Q: What does DFT-r2SCAN give for Ti2V2GeSi(100) surface (space group P4mm) (TiVGe-terminated, with TiVSi beneath)?
A: The E_vac − EF is 4.15 eV.

Q: What does mTASK give for HfSnS2Se2 (space group P-3m1)?
A: The electron effective mass m* is 0.49 m_e.